Simulation summary

Ba$_{2}$HfS$_{4}$ [I4/mmm], -1.5% biaxial strain parallel to (001); DFT (r2SCAN) (remark: without LO-TO splitting); ω$_{max}$(Γ): 391 cm⁻¹
LaY$_{2}$Tl$_{3}$Se$_{6}$ [C2/m]; DFT (PBEsol); hole effective mass m$_{h}$* harmonically averaged over directions: 0.259 mₑ; Hill shear modulus: 23.85 GPa; aggregate Young's modulus Y (VRH): 60.41 GPa; highest Γ-point phonon frequency of the simulation cell: 182.9 cm⁻¹; ΔE$_{mix}$ vs. R-3m LaTlSe$_{2}$ and R-3m YTlSe$_{2}$: 3.927 meV/atom; Poisson's ratio (Hill): 0.266